DFT results

* Sr4Au5Ge3 (space group Cm, #8): r²SCAN unit cell volume 572.6 Å³, number of formula units Z 2, volume per atom 23.86 Å³
* C12A7 electride (space group I-43d, #220): r²SCAN unit cell volume (Z = 4) 1726 Å³
* InAsS3 (space group Cmc21, #36): r2SCAN+rVV10 unit cell volume 436.0 Å³, number of atoms in the cell 20
* dihafnium nitride (space group P-3m1, #164): HSE06 unit cell volume (3 atoms) 46.65 Å³
* Tm2SnS4 (space group Fd-3m, #227): r2SCAN+rVV10 unit cell volume (Z = 8) 1467 Å³
* LuYAsSb (space group R3m, #160): r2SCAN+D3(BJ) unit cell volume (hexagonal axes) 309.7 Å³, number of atoms in the cell 12
* PtNiGe2 (space group Pmc21): PET-OMat-S (machine-learned potential) unit cell volume 121.9 Å³, number of atoms in the cell 8
* SbP5 (space group Cm, #8): PBEsol unit cell volume 226.4 Å³, number of formula units Z 2
* NdMg2La (space group Fm-3m, #225): PET-OMat-S (machine-learned potential) (remark: not the ground state) unit cell volume (16 atoms) 485.2 Å³, volume per atom 30.32 Å³
* YUSi2O8 (space group I-4m2): r2SCAN+U unit cell volume 291.8 Å³, number of atoms in the cell 24
* calcium hexafluorosilicate (space group Fm-3m, #225): HSE06 unit cell volume (32 atoms) 492.9 Å³, volume per atom 15.40 Å³
* Cu6BiAsTe8 (space group Amm2, #38): PET-OMAD-S (machine-learned potential) unit cell volume 866.0 Å³, number of formula units Z 2, volume per atom 27.06 Å³
* Ba3SrI8 (space group I4/mmm, #139): r²SCAN unit cell volume (24 atoms) 1125 Å³
* Sr2Ni3Pt6B6 (space group P6/mmm, #191): r²SCAN unit cell volume 240.9 Å³, number of formula units Z 1
* Si2H2Cl4 (space group P21/c, #14): LDA unit cell volume 327.1 Å³, number of atoms in the cell 16, volume per atom 20.44 Å³
* sodium dichromate (space group C2/m, #12): r²SCAN unit cell volume (22 atoms) 321.4 Å³
* niccolite (nickel arsenide): PBEsol unit cell volume 55.58 Å³, number of atoms in the cell 4
* B7AsP6 (space group R3, #146): r²SCAN unit cell volume (hexagonal axes, 42 atoms) 501.5 Å³
* MoRuNiAl (space group F-43m): rMS-RPBEl unit cell volume (16 atoms) 216.8 Å³
* Ti2CN (space group P4/mmm, #123): r²SCAN unit cell volume 39.12 Å³, number of atoms in the cell 4
* PtTi (space group P4/mmm, #123): PBEsol unit cell volume 29.92 Å³, number of atoms in the cell 2
* Cd2Mg2STe2Se (space group Amm2, #38): PBEsol unit cell volume 468.2 Å³, number of formula units Z 2
* calcium metaborate-I: r2SCAN0 unit cell volume 304.4 Å³, number of atoms in the cell 28, volume per atom 10.87 Å³
* SnBiSbTe4 (space group C2/m, #12): r2SCAN+rVV10 unit cell volume 934.1 Å³, number of formula units Z 4
* TaVSe5 (space group I4mm, #107): MACE-MPA-0 (machine-learned potential) unit cell volume 523.8 Å³, number of formula units Z 2
* HfZrTi6N8 (space group P2/m, #10): r²SCAN unit cell volume 161.8 Å³, number of atoms in the cell 16, volume per atom 10.11 Å³
* Cu3Ni (space group Pm-3m, #221): PBEsol unit cell volume (4 atoms) 44.10 Å³
* FrAgSnCl6 (space group P312, #149): PET-MAD-S 1.6+D3(BJ) (machine-learned potential) unit cell volume 307.1 Å³, number of formula units Z 1
* Nb2Mo3 (space group P4/mmm, #123): r²SCAN unit cell volume 164.9 Å³, number of atoms in the cell 10, volume per atom 16.49 Å³
* Ti2VIn (space group P42/mmc, #131): PBE unit cell volume (8 atoms) 138.9 Å³
* Sc4FeCu3 (space group P4/mmm): r²SCAN unit cell volume 134.7 Å³, number of atoms in the cell 8
* ZnMn (space group Pm-3m): r²SCAN (remark: doubtful) unit cell volume 28.77 Å³, number of formula units Z 1, volume per atom 14.38 Å³